Simulation summary

Calculations on Ba2RhPtGa (P4/nmm) with r²SCAN yield an average net Bader charge per Ba atom of 1.23 e, an average net Bader charge per Rh atom of -0.78 e, an average net Bader charge per Pt atom of -1.47 e and an average net Bader charge per Ga atom of -0.20 e.